Calculations on YSb<sub>3</sub>S<sub>6</sub> [P2<sub>1</sub>/m, No. 11] with AMSET without the carriers' screening of phonons (r2SCAN's bands fitted to HSE06's, with spin-orbit coupling) yield an electron mobility at 600 K (AMSET) of 9 cm²/Vs, a maximum n-type power factor at 600 K (AMSET) of 3.4 μW/(cm K²), a thermoelectric power from AMSET for 10¹⁹ electrons/cm³ at 600 K of -352 μV/K, a maximum n-type thermoelectric figure of merit at 600 K for an assumed κ<sub>L</sub> of 0.18, a second-best-axis μ<sub>n</sub> at 600 K computed with AMSET of 9 cm²/Vs and an electron POP scattering rate at 600 K (undoped crystal) of 300.5 per ps.